## Sr2Pb (Pnma), positive charge carriers (holes)
HSE06 + spin-orbit coupling results
Seebeck coefficient at 900 K and a carrier concentration of 1e+18 cm⁻³: -120 μV/K
Seebeck coefficient at 900 K and a carrier concentration of 1e+19 cm⁻³: -24 μV/K
Seebeck coefficient at 900 K and a carrier concentration of 1e+20 cm⁻³: 179 μV/K
Seebeck coefficient at 900 K and a carrier concentration of 1e+21 cm⁻³: 69 μV/K